Computed values

Cs₃PuCl₇ (space group Cm) was studied in r2SCAN+U, where its opposite-spin valence band edge below the VBM equals 0.02 eV and its width of the fully spin-polarized energy window above the CBM equals 1.05 eV.
Sn2Ge2SSe3 (space group R3m) (-1.5% uniaxial strain along [11-20]) was studied in DFT (r2SCAN), where its minimum optical phonon frequency ω_min at the Γ point (imaginary modes negative) equals 37.06 cm-1.
C₁₂H₁₇N₄O₆P (space group Pmn2₁) was studied in r2SCAN+rVV10, where its CBM effective mass equals 3.20 m_0.
Within DFT (r2SCAN), La₈InGa₂ (space group C2/m) is found to have a main component V_zz of the EFG tensor at In of 6.72 ×10²¹ V/m², a η of the EFG at In of 0.06, a magnitude of the In quadrupole coupling constant of 125 MHz, a highest ν_NQR(In) of 20.9 MHz, a main component V_zz of the EFG tensor at Ga of 7.36 ×10²¹ V/m² and a η of the EFG at Ga of 0.11.
Within DFT (r2SCAN), Ba₂TeO₅ (space group C2) is found to have an average volume per atom of 20.4 Å^3/atom.
LiAgBa2Br6 (space group P21/c) was studied in r2SCAN+rVV10, where its hole eff. mass (4° from ab-plane normal) equals 1.7 m_0, its hole effective mass along [010] equals 6.9 m_0 and its hole effective mass m_h* at 4° from [100] equals 8.9 m_0.
Within hybrid DFT (HSE06), antiperovskite Mg₃BiN is found to have a calculated E_gap of 1.28 eV.
Within r2SCAN+rVV10, CH₆CdI₃N₃ (space group P2₁/c) is found to have a calculated E_gap of 3.06 eV.
Within DFT (r2SCAN), CaPd₂Al (space group Pmmn) is found to have a N_3d(E_F) of Ca in states/(eV·Ca atom) of 0.17, a N_4d(E_F) of Pd in states/(eV·Pd atom) of 0.12 and a N_3p(E_F) of Al in states/(eV·Al atom) of 0.50.
BaB₂Br₈ (space group C2/c) was studied in r2SCAN+rVV10, where its average volume per atom equals 30.3 Å^3/atom.
Cs₂RbAu₃Bi₂ (space group R3̄m) was studied in r2SCAN+rVV10, where its energy spacing of the two uppermost valence bands equals 0.13 eV.
Within HSE06 + SOC, electron carriers in ZnIr₂Se₄ (space group Fd3̄m) is found to have a S (900 K, doping 1e+18 cm⁻³) of -687 uV/K, a S (900 K, doping 1e+19 cm⁻³) of -489 uV/K, a S (900 K, doping 1e+20 cm⁻³) of -297 uV/K and a S (900 K, doping 1e+21 cm⁻³) of -141 uV/K.
Cu₃Ag₃Al₂ (space group P6̄2m) (on the lattice of Au3Ag3Al2) was studied in DFT (r2SCAN), where its density of electronic states g(E) within roughly 0.2 eV on either side of the Fermi level equals 0.247 states/eV per atom.
Within DFT (r2SCAN), Fr₂ZnF₅ (space group P4/mmm) is found to have a hole effective mass along c of 0.91 m_0.
Within r2SCAN+rVV10, YBe2(BO3)2(OH)·H2O (space group P1) is found to have a formation energy of -2.52 eV/atom.
Within DFT (r2SCAN), Y3Si5 on CdZnTe2(001) is found to have an areal energy density of the interface of -0.13 J/m².
Within DFT (r2SCAN), ScAl₈ (space group I4/mmm) is found to have a per-atom electron population of the occupied Sc(3d) states of 2.1, a scandium 3d band centre (filled states only, Fermi level at zero) of -2.10 eV, a per-atom electron population of the occupied Al(3p) states of 2.1 and an aluminum 3p band centre (filled states only, Fermi level at zero) of -4.22 eV.
Within DFT (r2SCAN), Ba2(BO3)Br (space group P-3m1) is found to have a Raman shift Δν̃ of the most intense peak of 100 cm-1, a percent of the area under the Raman spectrum due to the strongest band of 20, a Raman efficiency of the strongest peak of 36 ×10⁻⁹ per cm per sr, a sum of the scattering efficiencies of all Raman lines of 180 ×10⁻⁹ per cm per sr and a mean ε_∞ of 3.08.
huebnerite manganese tungstate was studied in Meep, on r2SCAN+U with the gap of HSE06, where its wire-grid extinction ratio (ER) at λ = 365 nm equals 2.0 dB and its WGP transmittance at 365 nm equals 93 %.
Within r2SCAN+rVV10 with HSE06 band edges, a Fe dopant on a Zn site in ordered Cd₀.₅Zn₀.₅Te (space group P3m1) (in the growth that favours it most) is found to have a charge-state +1 formation energy (E_F at the VB maximum) of 0.22 eV, a charge-state 0 formation energy (E_F at the VB maximum) of 0.42 eV and a charge-state -1 formation energy (E_F at the VB maximum) of 1.83 eV.
Within r2SCAN + SOC, electrons in SrAl2O(BO3)2 (space group R-3c) is found to have a S (300 K, doping 1e+18 cm⁻³) of -414 uV/K, a S (300 K, doping 1e+19 cm⁻³) of -222 uV/K and a S (300 K, doping 1e+20 cm⁻³) of -72 uV/K.
Within r2SCAN+U, Fe₄Ti₃O₁₂ (space group P1) is found to have a shear modulus G of 52 GPa and a Young's modulus (Y) of 139 GPa.
KAg₂CeI₆ (space group R3̄) was studied in r2SCAN+U, where its abs(m_spin) on Ce (SOC) equals 1.02 μ_B and its total spin moment (SOC included) equals 0.99 μB per formula unit.
Within DFT (r2SCAN), TiMoGa (space group I4/mmm) is found to have a spectral width of the indefinite-permittivity range of 0.00 eV and an average imaginary part of the interband relative permittivity (800–2500 nm) of 41.
Within DFT (r2SCAN), the (331) surface of zinc-blende CdSe (space group F-43m) (remark: may be polar) is found to have an E_surf of 0.53 J/m².
Within DFT (r2SCAN), Cu₂InS₃ (space group Cc) is found to have an elastic constant C46 of -10.2 GPa.
Within DFT (r2SCAN), Mg₆Ir₁₁B₆ (space group Pmmm) is found to have a DOS(E_F) of 0.17 per eV per atom.
NiFe2Br8 (space group C2/m) was studied in r2SCAN+U+rVV10, where its CBM effective mass equals 17.00 m_0.
Within r2SCAN shifted to the HSE06 gap, K₂Zn₃SiAs₄ (space group C222) is found to have a refractive index in the long-wavelength limit of 2.92, a high-frequency dielectric constant of 8.52, an index of refraction at 589 nm of 3.27, a long-wavelength birefringence of 0.275, an optical anisotropy Δn (589 nm) of 0.479 and an optical absorption edge at 1 μm⁻¹ (direct transitions only) of 1.62 eV.
BaSrCaMgSi₂O₈ (space group P3m1) was studied in DFT (r2SCAN), where its main component V_zz of the EFG tensor at Ba equals -14.7 ×10²¹ V/m², its η of the EFG at Ba equals 0.00, its magnitude of the Ba quadrupole coupling constant equals 84.2 MHz, its highest ν_NQR(Ba) equals 42.1 MHz, its main component V_zz of the EFG tensor at Sr equals -5.10 ×10²¹ V/m² and its η of the EFG at Sr equals 0.00.
Cs₂RbMg₃H₉ (space group R3̄m) (-3% uniaxial strain along [11-20], other dimensions held) was studied in SevenNet-0 (machine-learned potential), where its minimum optical phonon frequency ω_min at the Γ point (imaginary modes negative) equals 50.66 cm-1.
Within r2SCAN+U, Sr₂FeO₄ (space group P2₁/c) is found to have a formation energy of -2.43 eV/atom.